Simulation summary

formula & space group & system & method & remark & result \\
\hline
delta′-NbN & P63/mmc & at 600 K & r2SCAN & metallic, and in good metals electrons carry most of the heat; by r2SCAN, their part is 41 W/(m K) at 300 K; the lattice part leaves out scattering by electrons, so may be too high & intragranular κ_lat along the a axis (grain size 100 nm) 36 W/(m K); grain-interior phonon thermal conductivity parallel to b at 100 nm grain size 36 W/(m K); lattice contribution to the thermal conductivity along c within one grain of size 100 nm 24 W/(m K) \\
D019 Fe3Sn & - & - & r2SCAN & - & bare conduction-electron plasma energy E_p 5.22 eV; lowest principal unscreened plasma frequency 5.02 eV; lowest-energy plasmon 16.35 eV; solar absorptance of an opaque sample 40 %; VLT (10 nm film) 24 %; hyperbolic bandwidth 0.00 eV \\
rhombohedral CuCrTe2 & R3m, #160 & - & Boltzmann equation in the hybrid HSE06 & without scattering by electrons or spins, k-mesh untested; metallic, and in good metals electrons carry most of the heat; the lattice part leaves out scattering by electrons, so may be too high & ratio of κ_L along the most conductive direction to that along the least conductive at room temperature (Boltzmann transport, HSE06) 1.41; smallest principal value of the HSE06 BTE lattice thermal conductivity tensor at room temperature 2.75 W/(m K); orientation-averaged phonon thermal conductivity at room temperature calculated with the HSE06 hybrid functional 3.5 W/(m K) \\
rhombohedral Na2AuAsI6 & R3, #146 & - & r2SCAN+rVV10 & - & E_f -0.6 eV/atom \\